Calculated properties

When MgBi2 (Cmcm) is calculated with r²SCAN+rVV10, the unit cell volume (12 atoms) is 339.4 Å³. We ran LDA on RhSn (P6₃/mmc) and found that its conventional cell volume (4 atoms) is 73.36 Å³ and its volume per atom is 18.34 Å³. We ran PBEsol on Ti₂MnIr₂CoAl₂ (P4̄m2) and found that its cell volume V is 104.7 Å³ and its number of atoms in the cell is 8. We ran r2SCAN on orthorhombic CaGeO₃ perovskite and found that its unit cell volume (20 atoms) is 207.2 Å³. We ran r2SCAN on BiVO4 (P6222) and found that its conventional cell volume (18 atoms) is 305.1 Å³. When VCrMnGe (F4̄3m) is calculated with PBEsol (remark: doubtful), the unit cell volume is 191.1 Å³, the number of atoms in the cell is 16 and the volume per atom is 11.94 Å³. We ran r2SCAN on ordered Ta₀.₄Nb₀.₆P (R3̄m) and found that its volume of the unit cell (hexagonal axes) is 488.5 Å³ and its number of atoms in the cell is 30. We ran rVV10 on C₈H₇NO₂ (P2₁) and found that its conventional cell volume (36 atoms) is 342.0 Å³ and its volume per atom is 9.499 Å³. When LaCrCl5F (I4mm) is calculated with r²SCAN+rVV10, the volume of the conventional unit cell is 479.2 Å³, the number of atoms in the cell is 16 and the volume per atom is 29.95 Å³. When MgZnGaS₃Cl (Pc) is calculated with HSE06, the unit cell volume (Z = 4) is 620.2 Å³. We ran r²SCAN0 on olivine LiNiPO₄ and found that its unit-cell volume (Z = 4) is 269.9 Å³. We ran rev-vdW-DF2 on SnS2 (P21/c) and found that its unit cell volume is 324.7 Å³ and its number of atoms in the cell is 12. When Na₂PbSnCl₆ (R3) is calculated with LDA, the unit cell volume (hexagonal axes) is 785.9 Å³ and the number of formula units Z is 3. We ran r2SCAN on Mn₅Co₆Si (Immm) and found that its unit-cell volume (24 atoms) is 270.4 Å³. We ran r2SCAN on TiMoGe₄ (F222) and found that its unit cell volume is 372.1 Å³ and its number of formula units Z is 4. When Sc₂AlGe (Fm3̄m) is calculated with PBEsol, the cell volume (16 atoms) is 299.4 Å³ and the volume per atom is 18.71 Å³.